Calculated properties

r²SCAN+D4 gives tetragonal LiSr2AgO4 (P4/mmm) a unit cell volume (Z = 1) of 109.8 Å³.